{"compound": "SrLa4Ni6In11", "space_group": "Cmmm, no. 65", "method": "r²SCAN", "shear modulus μ [GPa]": 42, "elastic modulus (E) [GPa]": 106}
{"compound": "Rh2VSi", "space_group": "Cmcm, no. 63", "method": "r²SCAN", "shear modulus μ [GPa]": 105, "elastic modulus (E) [GPa]": 272, "Poisson's ratio": 0.30, "ρ [g/cm3]": 8.83, "bulk modulus of elasticity [GPa]": 223, "A^U": 0.14}
{"compound": "MgMn2Te3", "space_group": "I-4m2, no. 119", "method": "r²SCAN+rVV10", "shear modulus μ [GPa]": 12, "elastic modulus (E) [GPa]": 33}
{"compound": "Ca3NiGa3Ge2", "space_group": "P-62m, no. 189", "method": "r²SCAN", "shear modulus μ [GPa]": 47.6, "elastic modulus (E) [GPa]": 115, "Poisson's ratio": 0.21, "ρ [g/cm3]": 5.01, "bulk modulus of elasticity [GPa]": 66.4, "A^U": 0.29}
{"compound": "Ca5Cu2Ir2O12", "space_group": "P1, no. 1", "method": "r²SCAN", "shear modulus μ [GPa]": 45.3, "elastic modulus (E) [GPa]": 118, "Poisson's ratio": 0.30, "ρ [g/cm3]": 5.59, "bulk modulus of elasticity [GPa]": 99.2, "A^U": 0.60}
{"compound": "BiScIn2S6", "space_group": "P2_1/m, no. 11", "system": "no spin", "method": "r²SCAN+rVV10", "shear modulus μ [GPa]": 30.4, "elastic modulus (E) [GPa]": 78.7}
{"compound": "MgZr4N5", "space_group": "I4/m, no. 87", "method": "r²SCAN", "shear modulus μ [GPa]": 168, "elastic modulus (E) [GPa]": 409}
{"compound": "LaNbO4", "space_group": "I41/amd", "method": "r²SCAN", "shear modulus μ [GPa]": 35.3, "elastic modulus (E) [GPa]": 96.0, "Poisson's ratio": 0.36, "ρ [g/cm3]": 4.96, "bulk modulus of elasticity [GPa]": 114, "A^U": 3.6, "experiment": "LaNbO4 (C2/c): bulk modulus = 111 GPa; LaNbO4 (monoclinic, C2/c): density = 5.906 g/cm³ (powder, X-ray density, XRD unit cell)"}